Compound, Space group, Case, Method, Intragrain lattice thermal conductivity along a for a grain size of 100 nm [W/(m·K)], Lattice thermal conductivity along the b axis within a single 100 nm grain [W/(m·K)], Phonon thermal conductivity in the c direction inside one 100 nm grain [W/(m·K)]
TmPS, "Pnma, no. 62", at a temperature of 600 K, DFT (r2SCAN), 3.1, 3.4, 1.2
DyP5, "P21/m, no. 11", at a temperature of 600 K, DFT (r2SCAN), 2.0, 3.0, 2.4
Ga2TeSe2, Cc, at 300 K, r²SCAN+rVV10, 1.7, 1.4, 2.2
BaCr4S7, "P21/c, no. 14", at a temperature of 300 K, DFT (r2SCAN), 1.1, 0.95, 1.8
LiMnO(AsO4), "P-1, no. 2", at a temperature of 600 K, r²SCAN+U, 3.0, 3.1, 3.4
chalcopyrite lithium gallium telluride, "I-42d, no. 122", at a temperature of 300 K, r²SCAN+rVV10, 2.8, 2.8, 3.5
In2TeS2, I41md, at 300 K, r²SCAN+rVV10, 1.1, 1.1, 1.0
perovskite Mn2FeSbO6, -, at a temperature of 600 K, r²SCAN+U, 1.8, 1.9, 1.8